First-principles data

1. CrB-type zirconium monosilicide: MACE-MPA-0 (machine-learned potential) conventional cell volume 140.6 Å³, number of atoms in the cell 8
2. Al$_{5}$AsSe$_{4}$ (#71): MACE-MPA-0 (machine-learned potential) conventional cell volume (20 atoms) 397.5 Å³
3. indium molybdenum oxide (InMoO$_{4}$) (#65): r2SCAN+U conventional cell volume (Z = 2) 144.6 Å³
4. SnGe5Pb2 (Cmm2): DFT-r2SCAN conventional cell volume 459.4 Å³, number of formula units Z 2
5. Cr$_{3}$Fe$_{2}$Ir$_{4}$ intermetallic (#71): DFT-r2SCAN (remark: not the ground state; doubtful: two programs disagree under PBEsol) conventional cell volume 241.6 Å³, number of formula units Z 2
6. normal spinel Mg2SnO4 (Fd-3m): DFT-r2SCAN conventional cell volume (56 atoms) 627.4 Å³
7. lithium copper cobalt fluoride (LiCuCoF$_{6}$) (#102): r2SCAN+U conventional cell volume (18 atoms) 190.8 Å³
8. thallium uranium oxide (Tl$_{6}$UO$_{12}$) (#148): DFT-r2SCAN conventional cell volume (hexagonal axes, 57 atoms) 811.1 Å³, volume per atom 14.23 Å³
9. ZrNiRh$_{2}$ intermetallic (#47): PET-OMat-S (machine-learned potential) conventional cell volume (4 atoms) 58.94 Å³
10. LiZn$_{2}$ intermetallic (#191): DFT-PBEsol conventional cell volume (Z = 1) 43.03 Å³
11. rubidium sodium telluride (RbNaTe) (#129): DFT-r2SCAN conventional cell volume 225.0 Å³, number of atoms in the cell 6, volume per atom 37.49 Å³
12. vanadium dioxide(R): DFT-PBEsol (remark: doubtful) conventional cell volume (Z = 2) 57.34 Å³, volume per atom 9.556 Å³
13. barium disulfide (#15): r2SCAN+rVV10 conventional cell volume 350.4 Å³, number of atoms in the cell 12
14. uranium vanadium oxide (UVO$_{5}$) (#17): r2SCAN+rVV10 conventional cell volume 182.8 Å³, number of atoms in the cell 14, volume per atom 13.06 Å³
15. ruthenium carbide (Ru$_{2}$C) (#58): HISS conventional cell volume 65.45 Å³, number of atoms in the cell 6, volume per atom 10.91 Å³
16. strontium copper aluminum germanide (SrCuAlGe$_{2}$) (#119): DFT-r2SCAN conventional cell volume 196.4 Å³, number of formula units Z 2